When electrons in SnAg2TeS2 in No. 44 is calculated with r2SCAN with spin–orbit coupling (remark: The undoped crystal's own electrons and holes change the coefficient by 10 μV/K or more up to 10¹⁸ per cm³ at 600 K and up to 10¹⁹ at 900 K, and the second set's often at heavier doping and lower temperature too. Those values hang on the gap, and on giving electrons and holes the same relaxation time. r2SCAN usually makes a gap too narrow. HSE06 gives these bands a gap of 0.94 eV), the S (600 K, doping 1e+18 cm⁻³) is -266 μV/K, the S (600 K, doping 1e+19 cm⁻³) is -146 μV/K and the S (600 K, doping 1e+20 cm⁻³) is -92 μV/K. When Sn2Tl2S3 (20-1) in No. 15 (TlSnS-terminated, with S beneath) is calculated with r2SCAN+rVV10, the specific surface energy is 0.3 J m-2. When Ti4N3 (201) in No. 65 (Ti4N3-terminated, with Ti4N3 beneath) is calculated with r2SCAN, the specific surface energy is 1.7 J m-2. When Ba6BiSb2As in P21/c is calculated with r2SCAN+rVV10, the dE_g/dP is 4.9 meV/GPa, the calculated dE_g/d ln V is -0.11 eV, the calculated slope of the minimum direct gap vs. ln(V/V_0) is -0.10 eV and the bulk modulus is 22.9 GPa. We ran r2SCAN on Zn9Au3Y2 in No. 63 and found that its Y 4d projected DOS at the Fermi level (states/eV per Y atom) is 1.25, its Au 5d projected DOS at the Fermi level (states/eV per Au atom) is 0.067 and its Zn 3d projected DOS at the Fermi level (states/eV per Zn atom) is 0.010. When BiGaIn in No. 11 is calculated with r2SCAN+rVV10, the stiffness matrix element C46 is -5.2 GPa. When HfNiLa2O6 in No. 14 is calculated with r2SCAN+U+rVV10, the largest atomic magnetic moment is 1.66 Bohr magnetons, the magnetization is 0.00 T and the magnetic energy difference ΔE = E_other − E_FM (lowest-energy other order) is -63.2 meV per magnetic atom. When vanadium(V) sulfide in No. 15 is calculated with r2SCAN, the minimum optical phonon frequency ω_min at the Γ point (imaginary modes negative) is 107.2 cm⁻¹. We ran MN12-L on tantalum disulphide in No. 166 (+2.25% shear, axes [11-20] and [0001]) and found that its density of states within about 0.2 eV of the Fermi energy is 0.495 states/eV per atom and its mean Fermi velocity ⟨v_F⟩ is 5.358 10⁵ m/s. When Ag2SiTe2Se in No. 36 is calculated with r2SCAN+rVV10, the n-type DOS effective mass is 0.15 mₑ, the N_c at 300 K is 1.5e+18 cm⁻³, the CB1–CB2 separation is 0.58 eV, the valence-band hole effective mass is 0.68 mₑ, the density of states effective mass of holes is 1.2 mₑ and the hole effective density of states (Nv) at 300 K is 3.3e+19 cm⁻³. We ran HSE06+BSE on calcium zirconium trioxide in No. 161 and found that its binding energy E_b of the lowest-energy direct exciton is 0.914 eV, its E_opt (first bright exciton) is 5.386 eV and its refractive index at 589 nm including excitonic effects is 2.078. Experimentally, CaZrO3 (orthorhombic perovskite, Pnma) has a refractive index of 2.06 (at 589 nm, greatest principal value). We ran r2SCAN+rVV10 shifted to the HSE06 gap on InCuSrSe3 in No. 11 and found that its refractive index at 589 nm in a direction 23° from the a axis is 2.90, its n (E ∥ b, λ = 589 nm) is 2.98 and its n at 589 nm along the indicatrix axis 37° from the crystallographic c axis is 3.38.